DFT results

When In₄SbP₃ (P4̄3m, no. 215) is calculated with PET-OMAD-S (machine-learned potential), the conventional cell volume (8 atoms) is 220.0 Å³.
When TiHfSi₂ (Pmmn, no. 59) is calculated with PBE, the unit cell volume is 131.1 Å³ and the number of formula units Z is 2.
When NaCl-type thallium iodide is calculated with r2SCAN+rVV10, the unit cell volume is 336.2 Å³ and the number of atoms in the cell is 8.
We ran PET-MAD-S 1.6 (machine-learned potential) on Fr2NbBr6 (Fm-3m) and found that its unit cell volume (36 atoms) is 1285 Å³.
When Ta3Mo5 (Im-3m) is calculated with PBEsol, the conventional cell volume (16 atoms) is 257.4 Å³.
We ran PBEsol on Ga₂BP₃ (P3m1, no. 156) and found that its unit cell volume (Z = 1) is 102.9 Å³.
When In₂SeI₄ (I4/mmm, no. 139) is calculated with PBEsol, the unit cell volume (14 atoms) is 532.4 Å³ and the volume per atom is 38.03 Å³.
We ran SevenNet-0 (machine-learned potential) on cubic perovskite sodium niobate and found that its conventional cell volume (5 atoms) is 64.42 Å³.
When LaI2Cl (Cmcm) is calculated with r2SCAN+rVV10, the volume of the conventional unit cell (80 atoms) is 3438 Å³ and the volume per atom is 42.98 Å³.
We ran LDA on InAlSe₂ (Cm, no. 8) and found that its unit-cell volume (16 atoms) is 420.5 Å³.
We ran PBEsol on GaScRbF₇ (Amm2, no. 38) and found that its unit cell volume is 268.6 Å³ and its number of atoms in the cell is 20.
We ran GFN1-xTB (tight binding) on Sn₄CSi₃ (Amm2, no. 38) and found that its conventional cell volume is 372.0 Å³, its number of atoms in the cell is 16 and its volume per atom is 23.25 Å³.
When Au3TaSe4 (Ima2) is calculated with r²SCAN, the conventional cell volume (Z = 4) is 810.7 Å³.
We ran PBE on Ni₃S₂ (nickel subsulfide) (R32, no. 155) and found that its volume of the unit cell (hexagonal axes) is 202.5 Å³, its number of atoms in the cell is 15 and its volume per atom is 13.50 Å³.
We ran PBE on monoclinic zirconia (P2₁/c, no. 14) and found that its volume of the unit cell is 144.3 Å³ and its number of atoms in the cell is 12.
We ran rVV10 on Nb₂O₅ (niobium pentoxide) (P2₁/m, no. 11) and found that its unit-cell volume is 181.5 Å³ and its number of atoms in the cell is 14.
When NaSc(SeO3)2 (Pnma) is calculated with rev-vdW-DF2, the unit cell volume is 575.6 Å³ and the number of formula units Z is 4.
When alpha-VSr₂O₄ is calculated with PET-OMat-S (machine-learned potential), the unit cell volume (14 atoms) is 194.0 Å³.
When SnHgAg₂S₄ (Ama2, no. 40) is calculated with r²SCAN, the unit cell volume is 792.6 Å³, the number of atoms in the cell is 32 and the volume per atom is 24.77 Å³.
When BiNiO₃ (bismuth nickelate) (P2₁/c, no. 14) is calculated with r2SCAN+rVV10, the conventional cell volume (Z = 4) is 222.0 Å³ and the volume per atom is 11.10 Å³.
When Sc18Mo2O30(SO6) (P-3) is calculated with r2SCANh, the cell volume is 625.9 Å³ and the number of formula units Z is 1.
When Zr₆CuBi₆S₁₉Cl₅ (P2₁/m, no. 11) is calculated with r2SCAN+rVV10, the volume of the unit cell is 1786 Å³ and the number of atoms in the cell is 74.
When Zn₂EuCaGe₂ (P3̄m1, no. 164) is calculated with r²SCAN, the volume of the unit cell (Z = 1) is 133.2 Å³ and the volume per atom is 22.20 Å³.
We ran PBEsol on Pd₂InAu (P4/mmm, no. 123) and found that its unit-cell volume is 65.49 Å³ and its number of atoms in the cell is 4.
We ran r²SCAN on Sn₂Pd₃Sc (Cmmm, no. 65) and found that its cell volume V (24 atoms) is 433.9 Å³ and its volume per atom is 18.08 Å³.
When NdAlO₃ (neodymium aluminate) (Imma, no. 74) is calculated with r²SCAN, the volume of the conventional unit cell is 211.8 Å³, the number of formula units Z is 4 and the volume per atom is 10.59 Å³.
When TaCsI₆ (C2/m, no. 12) is calculated with PBEsol, the cell volume is 719.0 Å³ and the number of formula units Z is 2.
We ran OFR2 on SSe₂ (P4₁2₁2, no. 92) and found that its unit-cell volume is 308.2 Å³ and its number of atoms in the cell is 12.
We ran MS2 on Al₂Ru (P4/mmm, no. 123) and found that its conventional cell volume is 50.03 Å³ and its number of formula units Z is 1.
We ran PBE+D3(BJ) on NaNbCl6 (P21/c) and found that its conventional cell volume is 818.6 Å³ and its number of formula units Z is 4.
When WHfN (P3m1, no. 156) is calculated with PW91, the unit-cell volume (Z = 1) is 41.36 Å³.
We ran PBE on CaSn (Cmcm) and found that its volume of the conventional unit cell is 245.5 Å³ and its number of atoms in the cell is 8.